Computed values

formula, space group, theory, result
YBe2Al2, "I4/mmm, no. 139", r2SCAN, V/N 15.7 Å^3/atom
chalcopyrite AgAlSe2, -, "a calculation of effective masses (r²SCAN on HSE06's structure, without spin-orbit coupling)", "effective hole mass mh* along the direction of smallest mass 1.11 m_e; hole effective mass in the heaviest direction 1.49 m_e; splitting between the top two valence bands at the VBM 0.26 eV; closest approach in energy of the next band to the lowest conduction band in the vicinity of the CBM 1.09 eV; minimum energy spacing between the highest and second-highest valence bands near the band edge 0.19 eV; direction-averaged effective mass of electrons or holes, whichever is heavier (r2SCAN) 1.34 m_e"